Ni15PdAl4 (P4/mmm, no. 123) was studied in DFT-r2SCAN, where its Pd local moment equals 0.25 μB.
Within DFT-HSE06, SrAu4P2 (R-3m, no. 166) is found to have a lowest q = 0 optical phonon frequency ν_opt (minus sign if imaginary) of -92.40 cm^-1.
Within DFT-r2SCAN, PrCuO2 (R-3m) is found to have a temperature derivative of the conduction band minimum energy at 300 K without thermal expansion of -0.32 meV/K, a zero-point renormalization of the conduction band minimum at fixed lattice parameters of -109 meV and a CBM renormalization at 300 K without thermal expansion of -171 meV.
Nb12IrPt3 (Pmmm) was studied in DFT-r2SCAN, where its CIELAB lightness L* equals 85, its a* value equals -2, its b* equals -1 and its C* (CIELAB color) equals 2.
Ba7Bi3O2 (I4/mmm, no. 139) was studied in r2SCAN+rVV10, where its electronic density of states at the Fermi level N(EF) equals 0.38 per eV per atom.
TlLaGeS4 (P2_1/m, no. 11) was studied in r2SCAN+rVV10, where its computed smallest direct band-gap energy Eg,dir equals 2.42 eV and its computed fundamental gap including spin–orbit effects equals 2.27 eV.
Within DFT-PBEsol, MgCd5S6 (C222, no. 21) is found to have a polycrystalline transverse sound velocity of 1.991 km/s and a θD from the mean sound velocity of 230.3 K.
Within DFT-r2SCAN, La3Y2Mg (P4/mmm, no. 123) is found to have a (ρλ)_max (worst transport axis) of 70.1 ×10⁻¹⁶ Ω m² and a transport spin polarisation of 27 %.
body-centered cubic Na(110)/hexagonal TiB2(10-11) was studied in r2SCAN+rVV10, where its work per unit area to separate the interface into two free surfaces equals 1.34 J m⁻², its shortest interfacial contact distance equals 2.66 Å and its contact potential across the interface equals -1.65 eV.
C2H6NaO3PSe (P2_1/c, no. 14) was studied in r2SCAN+rVV10, where its convex hull distance ΔE_hull equals 128 meV per atom, its cohesive energy equals 4.12 eV atom⁻¹ and its calculated density equals 2.24 g/cc.
Within DFT-HSE06, RbLuZnS3 (Cmcm, no. 63) is found to have a computed smallest direct band-gap energy Eg,dir of 3.79 eV and a computed fundamental gap including spin–orbit effects of 3.67 eV.
Within the learned potential PET-MAD, at its own relaxed structure and not DFT's, KTa8BSe4 (I-4, no. 82) is found to have an equilibrium volume predicted by a machine-learned interatomic potential of 22.43 Å^3/atom, a MLIP formation energy (MLIP-relaxed structures) of -0.379 eV atom⁻¹ and a machine-learned force field energy above the hull of competing phases at MLFF-optimised geometries of 332 meV per atom.
AgPd(SO4)2 (P-1, no. 2) was studied in DFT-r2SCAN, where its elastic stiffness C45 equals 2.2 GPa, its elastic stiffness C46 equals 1.4 GPa and its elastic stiffness C56 equals 6.2 GPa.
Within DFT-r2SCAN, Ba2LaTaO6 (R-3, no. 148) is found to have a 5d-projected electron count per Ta site in the occupied bands of 2.4, a VBM-referenced center of mass of the occupied Ta 5d partial DOS of -2.94 eV, a 2p-projected electron count per O site in the occupied bands of 5.0 and a VBM-referenced center of mass of the occupied O 2p partial DOS of -1.48 eV.
Ni at the Sn position in K3Na2SnP3 (Cmce, no. 64) was studied in r2SCAN+rVV10 with HSE06 band edges, where its double donor level (2+/+) above Ev equals 0.36 eV, its double donor level (2+/+) below Ec equals 1.46 eV, its donor level (+/0) above Ev equals 0.64 eV, its donor ionization energy (+/0) equals 1.18 eV, its acceptor ionization energy (0/−) equals 0.95 eV and its acceptor level (0/−) below Ec equals 0.88 eV.
Within DFT-PBEsol, TiTa2Ge2 (P4/mbm, no. 127) (strained +6.75% in shear between [001] and [100]) is found to have an electronic density of states near the Fermi level (within about 0.2 eV) of 0.347 states/eV per atom, a ΔE vs. the undeformed cell of 30.89 meV per atom and a shear stress of 9.097 GPa.
the 2D heterostructure MoTe2/WSi2N4 was studied in r2SCAN+rVV10, where its interface binding energy equals 18.89 meV/Å^2, its interface spacing equals 3.616 Å and its interface dipole Δ equals 0.151 eV.
Within MS2, Ni2VGa (Fm-3m, no. 225) is found to have a spin magnetic moment of Ni of 0.00 μB and a spin magnetic moment of V of 0.00 μB.
Within r2SCAN+rVV10, Fm-3m PbF2(111) on I41/a BaMoO4(101) is found to have a work per unit area to separate the interface into two free surfaces of 0.524 J m⁻², a shortest interfacial contact distance of 2.57 Å and an interface dipole Δ of 1.06 eV.
Within r2SCAN+rVV10, Ag3SbTe3 (R-3) is found to have a bulk modulus of 40 GPa.
Within DFT-PBEsol, HfNF (R-3m, no. 166) is found to have a lowest q = 0 optical phonon frequency ν_opt (minus sign if imaginary) of 115.7 cm^-1, an average ε∞ of 5.500, a long-wavelength index of refraction (isotropic average) of 2.345 and a birefringence Δn (ne − no) of -0.307.
the GaN–B0.9Ti0.1O1.55 interface was studied in r2SCAN with hybrid band edges (remark: a learned potential made the glass), where its VBO (hole barrier) equals 2.573 eV.
pyrochlore-type PbTcO3 was studied in DFT-r2SCAN, where its Tc–O nearest-neighbor distance equals 1.98 Å and its Pb–O nearest-neighbor distance equals 2.61 Å.
MoSn3Se8 (P3m1, no. 156) was studied in PBEsol+DMFT, where its maximum dynamically screened moment of a d shell in the paramagnetic state equals 1.010 μB, its highest instantaneous on-site magnetic moment of the d electrons equals 2.123 μB and its quasiparticle mass enhancement factor m*/mb equals 1.909.